Simulation summary

Electrons in PbP7 in P21/c was studied in HSE06 + SOC, where its S (900 K, doping 1e+18 cm⁻³) equals -667 μV K⁻¹, its S (900 K, doping 1e+19 cm⁻³) equals -500 μV K⁻¹, its S (900 K, doping 1e+20 cm⁻³) equals -305 μV K⁻¹ and its S (900 K, doping 1e+21 cm⁻³) equals -124 μV K⁻¹.
amorphous Zr54Hf46 oxide was studied in r2SCAN+rVV10 (remark: a learned potential made the glass), where its mass density ρ_m equals 7.14 g/cm³.
Sr3Pd2Sn7 in Cmmm was studied in r2SCAN meta-GGA, where its Im ε_inter at ħω = 0.5 eV equals 72, its Im ε_inter at ħω = 0.75 eV equals 38, its Im ε_inter at ħω = 1 eV equals 31, its Im ε_inter at ħω = 1.25 eV equals 27, its Im ε_inter at ħω = 1.5 eV equals 21 and its Im ε_inter at ħω = 2 eV equals 14.
RuCo2Ni2Si10 in R3m (P = 12 GPa) was studied in r2SCAN meta-GGA, where its volume per atom equals 12 Å³/atom.